First-principles data

Task: estimate the r2SCAN+U+rVV10 result for CuGeO3 (P-1).
Answer: volume of the unit cell (20 atoms) 215.4 Å³ and volume per atom 10.77 Å³

Task: estimate the DFT-PBE result for Al4SbAs3 (I-42m).
Answer: volume of the unit cell 401.4 Å³, number of atoms in the cell 16 and volume per atom 25.09 Å³

Task: estimate the PBE+D3(BJ) result for Bi2SeTe2 (Cm).
Answer: volume of the unit cell (Z = 4) 616.6 Å³ and volume per atom 30.83 Å³

Q: What does DFT-PBEsol give for YSc4BN6 (P2/m)?
A: The volume of the unit cell is 133.3 Å³ and the number of formula units Z is 1.

Q: What does DFT-HSE06 give for Ti5S4 (I4/m, tetragonal)?
A: The volume of the unit cell is 289.6 Å³ and the number of formula units Z is 2.

Q: What does DFT-r2SCAN give for Ba3SnO (Imma)?
A: The volume of the unit cell is 654.8 Å³ and the number of formula units Z is 4.

Q: What does DFT-PBEsol give for NbNi8 (I4/mmm)?
A: The volume of the unit cell is 198.5 Å³ and the number of formula units Z is 2.

Q: What does PET-OMAD-S+D3(BJ) (machine-learned potential) give for normal spinel MgAl2O4?
A: The volume of the unit cell is 524.3 Å³ and the number of formula units Z is 8.

Q: What does Stillinger-Weber (force field) give for zinc-blende HgSe (F-43m, cubic)?
A: The volume of the unit cell is 225.2 Å³ and the number of formula units Z is 4.

Task: estimate the DFT-HSE06 result for ZrPd3 (I4/mmm).
Answer: volume of the unit cell 128.3 Å³ and number of atoms in the cell 8

Q: What does DFT-r2SCAN give for Y3PtLi2 (P-3m1, trigonal)?
A: The volume of the unit cell is 136.7 Å³ and the number of formula units Z is 1.

Q: What does PET-OMat-S (machine-learned potential) give for InAl3As3P (Pm, monoclinic)?
A: The volume of the unit cell is 193.1 Å³ and the number of formula units Z is 1.

Task: estimate the DFT-r2SCAN result for filled skutterudite LaRu4As12 (Im-3).
Answer: volume of the unit cell 624.2 Å³, number of atoms in the cell 34 and volume per atom 18.36 Å³

Q: What does PET-MAD-S 1.6 (machine-learned potential) give for PdGaBr6 (P-1, triclinic) (remark: doubtful)?
A: The volume of the unit cell (8 atoms) is 207.0 Å³.

Task: estimate the DFT-PBEsol result for L10 PdZn.
Answer: volume of the unit cell 27.42 Å³ and number of formula units Z 1

Q: What does PET-OMat-S (machine-learned potential) give for PdWS4 (Imma)?
A: The volume of the unit cell (Z = 4) is 490.3 Å³ and the volume per atom is 20.43 Å³.

Task: estimate the PET-OMat-S (machine-learned potential) result for Na2LiNiH6 (Fm-3m, cubic).
Answer: volume of the unit cell 356.6 Å³ and number of atoms in the cell 40

Task: estimate the PET-OMat-S (machine-learned potential) result for La2Zn6SnGe2 (Amm2, orthorhombic).
Answer: volume of the unit cell 453.8 Å³ and number of atoms in the cell 22

Task: estimate the PET-OMat-S (machine-learned potential) result for PtPdRu6Si4 (Pm, monoclinic).
Answer: volume of the unit cell (12 atoms) 162.4 Å³ and volume per atom 13.53 Å³

Task: estimate the DFT-PBE result for AlInGa4P3As3 (P1, triclinic).
Answer: volume of the unit cell 279.6 Å³, number of atoms in the cell 12 and volume per atom 23.30 Å³

Q: What does DFT-PBE give for Na3As-type Rb3As?
A: The volume of the unit cell (Z = 2) is 359.4 Å³.

Task: estimate the DFT-PBEsol result for WTi2SiC4 (P3m1, trigonal).
Answer: volume of the unit cell (Z = 1) 97.31 Å³ and volume per atom 12.16 Å³

Q: What does DFT-HSE06 give for Cu2CdSnTeS3 (Cm)?
A: The volume of the unit cell (16 atoms) is 376.8 Å³ and the volume per atom is 23.55 Å³.

Q: What does DFT-r2SCAN give for Ho3Cu4Sn4 (C2/m, monoclinic)?
A: The volume of the unit cell (22 atoms) is 445.1 Å³ and the volume per atom is 20.23 Å³.